Crystal	Symmetry	Functional	Result
RbHg2ScTe4	I222	MACE-MPA-0 (machine-learned potential)	cell volume per atom 42.9 Å3/atom
SbAlSe3	R3m	optB86b-vdW	G_Hill 18.57 GPa; VRH Young's modulus 47.81 GPa; elastic tensor component C11 88.38 GPa; elastic tensor component C12 37.88 GPa; elastic tensor component C13 18.50 GPa